Compound; Symmetry; Case; Functional; Remark; Result
SnCo; #221; on the lattice of CoAl; r²SCAN; doubtful; "spin polarisation near the Fermi level -52.75 %; elastic constant C11 412.5 GPa; largest spin moment on one atom 0.313 μB"
In₅CoHo; #123; cobalt-site nickel (NiCo), 1 in 4; TASK; -; "spin polarisation near the Fermi level -34.68 %; net spin moment of the cell 14.44 μB; largest spin moment on one atom 3.623 μB"
RhPt5Ni4; P4/mmm; -; GGA-PBEsol; -; "spin polarisation near the Fermi level -25.96 %; shear modulus (Hill average) 104.7 GPa; Young's modulus (Hill average) 276.3 GPa; elastic constant C11 417.2 GPa; elastic constant C12 172.4 GPa; elastic constant C13 205.8 GPa"
ordered RhCoHgAl₀.₇₅Ga₀.₂₅; #215; at 6 GPa; GGA-PBEsol; -; "spin polarisation near the Fermi level -14.03 %; largest spin moment on one atom 0.183 μB"
FePdS2; P-6m2; -2% uniaxial strain along [0001]; GGA-PBEsol; doubtful; "spin polarisation near the Fermi level -21.48 %; largest spin moment on one atom 0.762 μB; magnetocrystalline anisotropy (positive for an easy axis) -0.020 meV/atom; magnetocrystalline anisotropy per volume (positive for an easy axis) -0.218 MJ/m³; uniaxial stress, positive in tension -7.410 GPa"
TiMnNa₂S₄; #10; manganese-site iron (FeMn), 1 in 4; r2SCAN+rVV10; doubtful; "spin polarisation near the Fermi level 37.27 %; net spin moment of the cell 0.770 μB"
FeMgF₆; #148; -; r2SCAN+rVV10; -; "spin polarisation near the Fermi level 100 %; largest spin moment on one atom 3.388 μB"
Al₃Cu₆EuBa₂; #12; -; HISS; -; "spin polarisation near the Fermi level -5.97 %; largest spin moment on one atom 7.004 μB; energy of mixing from BaCu2Al and EuCu2Al in the R-3m structure 4.628 meV/atom"